DFT results

TaZr₃C₂N₂ (R3̄m) | r²SCAN | a-axis length 3.242 Å | c 31.79 Å | ρ_calc 8.722 g/cm^3 | mean nearest-neighbour distance 2.278 Å | minimum first-shell distance around Zr 2.286 Å | maximum first-shell Zr–neighbour separation r_max 2.332 Å
Pb₃La₅(101̄2) slab (P6₃/mcm) | r²SCAN | electron work function 3.1 eV
ZnCdSe₂ (P4̄m2), (001) in-plane biaxial strain of -2% | GGA-PBEsol | lowest Γ-point phonon frequency excluding acoustic modes (imaginary reported as negative) 48.53 1/cm
GaCu₂SrSi (Imm2) | r²SCAN | cell volume per atom 18 Å^3/atom
GeSi5N8 (F-43m), -1.6% uniaxial strain along [111] | r2SCAN+D3(BJ)-ATM | computed direct band gap 3.882 eV
Zn₂RhY₃ (Cmmm) | r²SCAN | ΔSC 0.028 meV | London penetration length 68 nm | coherence length 2300 nm | γ (with electron-phonon mass enhancement) 11 mJ/(K² mol of formula units) | sum of the spin-up and spin-down DOS at the Fermi energy 0.54 per eV per atom | unscreened plasma frequency 3.4 eV
CsGaTiO4 (Cm) | r²SCAN | average on-site force constant of Cs 26 N/m | average on-site force constant of Ga 372 N/m | average on-site force constant of Ti 594 N/m | average on-site force constant of O 237 N/m
W₃V (Immm) | HSEsol+SOC | computed bandgap 0.0 eV
MgPb2S2Se (I4/mmm), at 2 GPa | LDA | cell volume per atom 23 Å^3/atom
IrZnSbO₆ (P4₂nm) | r²SCAN | √⟨u²⟩ per Cartesian component for Zn at 298 K 0.071 Å | √⟨u²⟩ per Cartesian component for Ir at 298 K 0.047 Å | √⟨u²⟩ per Cartesian component for Sb at 298 K 0.052 Å | √⟨u²⟩ per Cartesian component for O at 298 K 0.073 Å
Cu₈CaP₄ (I4/m) | r²SCAN | 400–700 nm absorption cross section per volume of a sphere in water in the small-particle limit 13 μm²/μm³ | 700–1350 nm absorption cross section per volume of a sphere in water in the small-particle limit 8.1 μm²/μm³
AgRhPdZn (F-43m) | r²SCAN | lowest Γ-point phonon frequency excluding acoustic modes (imaginary reported as negative) 143.2 1/cm
YTlP₂Se₆ (P2₁) | r2SCAN+rVV10 | E above hull 0.0 meV/atom | cohesive energy 3.76 eV atom⁻¹ | ρ_calc 5.31 g/cm^3 | formation energy with SOC -0.746 eV atom⁻¹
TaTi₃ (Pmm2) | r²SCAN | interband ε2 at 0.5 eV 55 | interband ε2 at 0.75 eV 45 | interband ε2 at 1 eV 41 | interband ε2 at 1.25 eV 30 | interband ε2 at 1.5 eV 26 | interband ε2 at 2 eV 26
CaYAl (P63/mmc) | r²SCAN | Y 4d orbital occupancy per atom 2.2 | mean energy of the filled yttrium 4d states measured from the Fermi level -1.33 eV | Al 3p orbital occupancy per atom 3.0 | mean energy of the filled aluminum 3p states measured from the Fermi level -1.34 eV
Zn₃Ca₅ (I4/mcm), dilute Cu solute | r²SCAN (remark: it replaces Zn) | solution energy referenced to the solute chemical potential at saturation 0.04 eV | relaxation volume ΔV_rel -6.6 Å³ per solute atom